a-Si-Al-B-P-O (cation ratio Si:Al:B:P = 62:20:12:6) by r²SCAN+rVV10 (remark: a learned potential made the glass) -> density 2.29 g cm⁻³
amorphous germanium-tellurium-selenium (42 at.% Ge, 35 at.% Te and 23 at.% Se) by r²SCAN+rVV10 (remark: a learned potential made the glass) -> density 5.101 g cm⁻³, E-modulus 23.735 GPa, CN_avg 2.843, avg. bond length 2.586 Å, energy of formation -0.033 eV per atom
orthorhombic silver metagermanate (Ag2GeO3) (P212121) by r2SCAN -> density 6.49 g cm⁻³, energy relative to competing phases 18 meV/atom, energy of cohesion 3.97 eV per atom
Ba6Ag2Al (Fmmm) by r²SCAN+rVV10 -> density 4.53 g cm⁻³
orthorhombic CaNb4Pd2 (Cmmm) by r2SCAN -> density 8.08 g cm⁻³, energy relative to competing phases 60 meV/atom, energy of cohesion 5.40 eV per atom, density of states at the Fermi energy 0.86 per eV per atom
orthorhombic PtSnO4(CO2) (Pmn21) by r²SCAN+rVV10 -> density 6.55 g cm⁻³, energy relative to competing phases 57 meV/atom, energy of cohesion 5.10 eV per atom
MgHg2In6P5S4 (I-4m2) by r²SCAN+rVV10 -> density 5.04 g cm⁻³, energy relative to competing phases 112 meV/atom, energy of cohesion 3.19 eV per atom, density of states at the Fermi energy 0.16 per eV per atom
monoclinic BaSb2S4 (P21/c) by r²SCAN+rVV10 -> density 4.55 g cm⁻³, energy relative to competing phases -39 meV/atom, energy of cohesion 3.89 eV per atom
rhombohedral Fe6Co2Sn (R-3) by r2SCAN -> density 8.46 g cm⁻³, energy relative to competing phases 104 meV/atom, energy of cohesion 4.52 eV per atom, density of states at the Fermi energy 0.38 per eV per atom
amorphous As35Ge30Se35 by r²SCAN+rVV10 (remark: a learned potential made the glass) -> density 4.707 g cm⁻³, E-modulus 30.035 GPa, CN_avg 2.953, avg. bond length 2.454 Å, energy of formation -0.037 eV per atom
amorphous germanium-antimony-selenium (24 at.% Ge, 40 at.% Sb and 36 at.% Se) by r²SCAN+rVV10 (remark: a learned potential made the glass) -> density 5.31 g cm⁻³
amorphous germanium-antimony-selenium (22 at.% Ge, 39 at.% Sb and 39 at.% Se) by r²SCAN+rVV10 (remark: a learned potential made the glass) -> density 5.286 g cm⁻³, E-modulus 26.229 GPa, CN_avg 2.897, avg. bond length 2.637 Å, energy of formation -0.056 eV per atom
Mn2Fe3Ni3 (Pmm2) by r2SCAN -> density 7.82 g cm⁻³, energy relative to competing phases 51 meV/atom, energy of cohesion 4.43 eV per atom, density of states at the Fermi energy 0.60 per eV per atom
triclinic Ca4Hf3GeO12 (P-1) by r2SCAN -> density 6.57 g cm⁻³, energy relative to competing phases 30 meV/atom, energy of cohesion 6.62 eV per atom
tetragonal U2Ir2Sn (P4/mbm) by r2SCAN -> density 15.4 g cm⁻³
FrDy2AlO5 (I4/mcm) by r2SCAN -> density 8.64 g cm⁻³, energy relative to competing phases 321 meV/atom
monoclinic RbFeTi3O8 (Cm) by r²SCAN+U -> density 4.41 g cm⁻³, energy relative to competing phases 14 meV/atom
a-ZTO (Sn:Zn = 65:35) by r²SCAN+rVV10 (remark: a learned potential made the glass) -> density 6.379 g cm⁻³, E-modulus 118.647 GPa, cation coordination number (mean) 5.408, avg. bond length 2.048 Å, energy of formation -1.706 eV per atom
rhombohedral Nb5W3 (R-3m) by r2SCAN -> density 12.33 g cm⁻³, energy relative to competing phases 10 meV/atom, energy of cohesion 7.04 eV per atom, density of states at the Fermi energy 0.77 per eV per atom
amorphous La/K-doped SiO2 (13 cation % La and 10 cation % K) by r²SCAN+rVV10 (remark: a learned potential made the glass) -> density 2.843 g cm⁻³, E-modulus 57.732 GPa, cation coordination number (mean) 4.675, avg. bond length 1.999 Å, energy of formation -3.058 eV per atom
amorphous silicon-selenium-sulfur (22 at.% Si, 68 at.% Se and 10 at.% S) by r²SCAN+rVV10 (remark: a learned potential made the glass) -> density 3.407 g cm⁻³, E-modulus 11.490 GPa, CN_avg 2.440, avg. bond length 2.284 Å, energy of formation -0.276 eV per atom
amorphous Ti48Ta25Hf7Te20 oxide by r²SCAN+rVV10 (remark: a learned potential made the glass) -> density 5.56 g cm⁻³
a-Si-Ta-Sc-O (cation ratio Si:Ta:Sc = 56:29:15) by a learned potential -> density 3.861 g cm⁻³, number of atoms per unit volume 66.037 atoms/nm³, mean coordination number (CN) of cations 4.573
hexagonal Pr5Ge3C (P63/mcm) by r2SCAN -> density 6.57 g cm⁻³